crystal, space group, system, method, remark, result
zinc cobalt tin fluoride (ZnCoSnF6), #149, -, r2SCAN+U, -, ΔE_f -2.41 eV per atom
ScB6, Pm-3m, -, DFT (r2SCAN), -, average volume per atom 9.6 Å³/atom
intermetallic Li2In5, #12, -, DFT (r2SCAN), -, average volume per atom 22.7 Å³/atom
FeAs2, Pnnm, -, DFT (r2SCAN), -, S11 at 0 K 3.47 1/TPa; S22 at 0 K 2.88 1/TPa; S33 at 0 K 4.38 1/TPa; S12 at 0 K -0.53 1/TPa; S13 at 0 K -1.25 1/TPa; S23 at 0 K -0.16 1/TPa
InGa2As3, Cc, -, r2SCAN + spin-orbit coupling, "The undoped crystal's own electrons and holes change the coefficient by 10 μV/K or more up to 10¹⁸ per cm³ at 900 K, and the second set's often at heavier doping and lower temperature too. Those values hang on the gap, and on giving electrons and holes the same relaxation time. r2SCAN usually makes a gap too narrow. HSE06 gives these bands a gap of 0.91 eV", intrinsic Seebeck coefficient at room temperature -766 μV K⁻¹; intrinsic Seebeck coefficient at 600 K -364 μV K⁻¹; intrinsic Seebeck coefficient at 900 K -234 μV K⁻¹
F-43m GaP(110) on Pna21 ZnSiN2(010), -, -, r2SCAN+rVV10, -, work of separation per unit area 1.37 J m⁻²; shortest interatomic distance across the interface 1.82 Å; interfacial dipole shift -0.0443 eV
barium aluminum oxide (BaAl4O7), #62, "Mg_Al, Wyckoff position 8d at (0.16, 0.0, 0.8), chemical potential limit that minimizes the defect formation energy", r2SCAN with HSE06 band edges, further charges may be stable, defect formation energy at mid-gap 0.72 eV
cryptomelane Mn6KO12, #87, -, DFT (r2SCAN), -, B_0 139 GPa
intermetallic Ca2Zn3Al4Sn, #115, 119Sn Mössbauer parameters, DFT (r2SCAN), -, tin isomer shift referenced to SnO2 or CaSnO3 1.84 mm/s; nuclear quadrupole splitting of Sn 0.65 mm/s; EFG V_zz (Sn) -7.86 ×10²¹ V/m²; quadrupole asymmetry parameter for tin 0.00
yttrium cobalt rhodium oxide (Y2CoRhO6), #14, -, r2SCAN+U shifted to the HSE06 gap, -, refractive index at 589 nm at 18° to the c axis 2.57; index of refraction at 17° to the a-axis for a wavelength of 589 nm 2.60; refractive index at 589 nm for light polarized along b 2.69
ZnFe2O4(100) [Fd-3m] on K2UO4(001) [I4/mmm], -, -, r2SCAN+rVV10, -, work of separation per unit area 1.30 J m⁻²; shortest interatomic distance across the interface 1.83 Å; interfacial dipole shift 2.77 eV
Sr2Mn3(HPO4)2(PO4)2, P21/c, -, r2SCAN+U, -, net magnetic moment μ 0.00 μ_B/atom
BiInO3(100) [Pna2_1]/BaSrTi2O6(100) [I4mm] [perovskite (110)] heterostructure, -, -, r2SCAN+rVV10 with HSE06 band edges, -, VBO (BiInO3 − BaSrTi2O6) 0.19 eV
AgBSe2, #15, -, HSE06 + spin-orbit coupling, -, ratio of electrical conductivity to relaxation time along the highest-conductivity axis at 900 K without doping 0.00011 ×10¹⁸ per Ω m s; second-largest eigenvalue of the σ/τ tensor at zero doping and 900 K 8.5e-05 ×10¹⁸ per Ω m s; lowest principal conductivity over scattering time at 900 K without doping 4.6e-05 ×10¹⁸ per Ω m s
cesium bismuth cobalt chloride (CsBiCo2Cl8), #148, -, r2SCAN+U+rVV10 shifted to the HSE06 gap, -, static refractive index n(0) 1.87; electronic contribution to the dielectric constant 3.51; real part of the complex refractive index at 589 nm 1.93; optical anisotropy Δn in the long-wavelength limit 0.020; birefringence at 589 nm 0.025; Abbe number 24
Pd8AuAl2, C2/m, -, DFT (r2SCAN), -, average volume per atom 14.9 Å³/atom